First-principles data

orthorhombic HfMoGa6 in Cmmm; r2SCAN; cell volume V (16 atoms): 251.8 Å³
Pb3SnS4 in P4/mmm; HSE06; cell volume V: 208.9 Å³; number of formula units Z: 1
YRhPO in P4/nmm; MACE-MPA-0 (machine-learned potential); cell volume V: 124.5 Å³; number of formula units Z: 2; volume per atom: 15.56 Å³
trigonal CaZnO2 in P3m1; MACE-MPA-0 (machine-learned potential); cell volume V: 60.62 Å³; number of atoms in the cell: 4; volume per atom: 15.16 Å³
tetragonal Ba2SrAlO in P4/mmm; r2SCAN+rVV10; cell volume V (Z = 1): 153.3 Å³
monoclinic Nd2CoPtO6 in P2_1/c; r2SCAN+U; cell volume V: 246.0 Å³; number of atoms in the cell: 20; volume per atom: 12.30 Å³
TiCl2 in Fm-3m; PBEsol; cell volume V (Z = 4): 229.3 Å³; volume per atom: 19.11 Å³
monoclinic La4Ni2InGe4 in C2/m; r2SCAN; cell volume V (22 atoms): 501.2 Å³
tetragonal dirubidium pentafluoroaluminate in P4/mmm; r2SCAN; cell volume V (Z = 1): 144.2 Å³
triclinic HfV3Se8 in P1; PBEsol; cell volume V (12 atoms): 239.9 Å³
trigonal Ge5Si2C in P3m1; PBEsol; cell volume V: 153.9 Å³; number of formula units Z: 1
trigonal HfNbGaC in P-3m1; r2SCAN; cell volume V: 122.5 Å³; number of formula units Z: 2
orthorhombic Ca2SnSe2S in Imm2; LDA; cell volume V (Z = 2): 292.4 Å³
CoPt3 in Pm-3m; PBEsol; cell volume V (4 atoms): 56.20 Å³
hexagonal Be4Si3BC3N in P6_3mc; r2SCAN; cell volume V (24 atoms): 208.6 Å³
NiMgAs in F-43m; r2SCAN; cell volume V (12 atoms): 188.7 Å³; volume per atom: 15.72 Å³
Pd2AuIn in P4/mmm; LAK; cell volume V (4 atoms): 72.10 Å³
hexagonal TaZrC2 in P-6; r2SCAN; cell volume V (12 atoms): 162.2 Å³
triclinic KC2N5H4O6 in P1; rVV10; cell volume V (Z = 1): 204.0 Å³
orthorhombic ordered YSc3Sb3.5As0.5 in Imm2; r2SCAN; cell volume V: 832.3 Å³; number of atoms in the cell: 32
rhombohedral Zn2SnGeS6 in R3; HSE06+D3; cell volume V (hexagonal axes): 609.6 Å³; number of formula units Z: 3
triclinic C5H5NSe3 in P-1; r2SCAN+D3(BJ); cell volume V (28 atoms): 374.7 Å³; volume per atom: 13.38 Å³
rhombohedral Sc3BIn in R-3m; r2SCAN; cell volume V (hexagonal axes): 308.9 Å³; number of formula units Z: 3
SnSi4Ge5 in Imm2; GFN1-xTB (tight binding); cell volume V (20 atoms): 480.7 Å³